{"compound": "tetragonal Ga₂GeSe", "space_group": "I-42d", "method": "HSE", "least vertical distance from the electrons' band to the next, near its edge, in HSE06, up to 5 eV [eV]": 0.72}